Calculations on antiperovskite Nd3InN with PBEsol, quasi-harmonic to first order, at constant pressure, with the electrons' part, if any yield an isobaric heat capacity Cp at room temperature (PBEsol) of 119.5 J/(mol K).